Pr₂SnO₂S₃ (Pnma, no. 62) | HSE06 | unit cell volume: 650.6 Å³ | number of atoms in the cell: 32
Ag-In-Ga compound AgInGa₅ (P4/mmm, no. 123) | PBEsol | unit cell volume (Z = 1): 136.9 Å³ | volume per atom: 19.56 Å³
CoI₂ (cobalt iodide) (C2/m, no. 12) | rVV10 (remark: doubtful: the cell's symmetry or starting geometry may have kept it from a lower structure) | unit-cell volume (6 atoms): 171.1 Å³ | volume per atom: 28.52 Å³
CoCuSi₄ (cobalt copper silicide) (R3̄m, no. 166) | PET-OMAD-S (machine-learned potential) | volume of the unit cell (hexagonal axes, Z = 3): 240.2 Å³
LaScIn₂N₄ (lanthanum scandium indium nitride) (Cmmm, no. 65) | r2SCAN | unit cell volume: 220.5 Å³ | number of atoms in the cell: 16 | volume per atom: 13.78 Å³
Ba-Pt-In compound BaPt₂In (P6₃/mmc, no. 194) | r2SCAN | volume of the conventional unit cell (Z = 2): 208.4 Å³
Kr (P6₃/mmc, no. 194) | PBEsol+D3(BJ) | conventional cell volume (2 atoms): 90.80 Å³ | volume per atom: 45.40 Å³
La₆Al₂CO (Fm3̄m, no. 225) | LDA | cell volume (40 atoms): 1009 Å³